{"formula": "iron telluride FeTe", "sg": "I-4m2", "xc": "DFT (r2SCAN)", "volume of the unit cell (4 atoms) [Å³]": 112.4}
{"formula": "Cd5S2Se3", "sg": "R3m", "xc": "DFT (r2SCAN)", "volume of the unit cell (hexagonal axes) [Å³]": 822.6, "number of atoms in the cell": 30}
{"formula": "Cs2Ge2O3", "sg": "R-3m", "xc": "DFT (r2SCAN)", "volume of the unit cell (hexagonal axes, 21 atoms) [Å³]": 498.8}
{"formula": "hafnium molybdenum oxide HfMoO5", "sg": "Cm", "xc": "PET-MAD-S 1.6 (machine-learned potential)", "volume of the unit cell [Å³]": 200.1, "number of formula units Z": 2}
{"formula": "yttrium sulfide Y3S5", "sg": "P21/c", "xc": "r2SCAN+rVV10", "volume of the unit cell (Z = 4) [Å³]": 684.8}
{"formula": "sodium mercury oxide Na2HgO2", "sg": "I4/mmm", "xc": "PET-OMAD-S (machine-learned potential)", "volume of the unit cell (Z = 2) [Å³]": 154.4}
{"formula": "intermetallic PdRu8", "sg": "I4/mmm", "xc": "DFT (r2SCAN)", "volume of the unit cell [Å³]": 246.3, "number of formula units Z": 2}
{"formula": "potassium scandium chloride KScCl4", "sg": "Pbcn", "xc": "r2SCAN+rVV10", "volume of the unit cell (Z = 4) [Å³]": 713.5}
{"formula": "AgSbF4", "sg": "P4/mmm", "xc": "DFT (PBEsol)", "volume of the unit cell [Å³]": 86.16, "number of formula units Z": 1}
{"formula": "mercury gallium telluride HgGa2Te2", "sg": "R-3m", "xc": "r2SCAN+D4", "volume of the unit cell (hexagonal axes) [Å³]": 477.6, "number of atoms in the cell": 15}
{"formula": "intermetallic RhIr3", "sg": "Pm-3m", "xc": "DFT (r2SCAN)", "volume of the unit cell [Å³]": 56.28, "number of atoms in the cell": 4}
{"formula": "MnAgAu2", "sg": "P4/mmm", "xc": "DFT (r2SCAN)", "volume of the unit cell (4 atoms) [Å³]": 68.04, "volume per atom [Å³]": 17.01}
{"formula": "Pb3Se2S", "sg": "P-3m1", "xc": "r2SCAN+rVV10", "volume of the unit cell [Å³]": 168.0, "number of atoms in the cell": 6}
{"formula": "iron fluoride FeF2", "sg": "Pbca", "xc": "r2SCAN+U", "volume of the unit cell (12 atoms) [Å³]": 135.5, "volume per atom [Å³]": 11.29}
{"formula": "cesium gadolinium vanadium oxide Cs3GdV2O8", "sg": "P-3m1", "xc": "DFT (r2SCAN)", "volume of the unit cell (Z = 1) [Å³]": 271.7, "volume per atom [Å³]": 19.41}
{"formula": "Ge2SSe", "sg": "R-3m", "xc": "DFT (PBE)", "volume of the unit cell (hexagonal axes) [Å³]": 256.4, "number of formula units Z": 3}
{"formula": "cesium indium oxide CsInO2", "sg": "Pna21", "xc": "DFT (r2SCAN)", "volume of the unit cell (Z = 4) [Å³]": 342.6}
{"formula": "Y15Ag16GaSe32", "sg": "P1", "xc": "hybrid DFT (HSE06)", "volume of the unit cell (64 atoms) [Å³]": 1590}
{"formula": "lithium barium antimonide Li4BaSb2", "sg": "R-3m", "xc": "SCAN+rVV10", "volume of the unit cell (hexagonal axes) [Å³]": 514.5, "number of formula units Z": 3}
{"formula": "Ge2Sn2STe3", "sg": "P4/mmm", "xc": "PET-OMAD-S (machine-learned potential)", "volume of the unit cell [Å³]": 214.2, "number of formula units Z": 1}
{"formula": "RuFe4B2P", "sg": "I4/mcm", "xc": "DFT (PBE)", "volume of the unit cell [Å³]": 321.0, "number of formula units Z": 4}
{"formula": "CaInGa", "sg": "P63mc", "xc": "DFT (r2SCAN)", "volume of the unit cell (Z = 2) [Å³]": 143.8}
{"formula": "Ba3Sc2ZrSO8", "sg": "C2/m", "xc": "hybrid DFT (HSE06)", "volume of the unit cell [Å³]": 468.1, "number of formula units Z": 2}
{"formula": "intermetallic LaCoGa4", "sg": "Pmma", "xc": "DFT (PBE)", "volume of the unit cell (12 atoms) [Å³]": 219.7}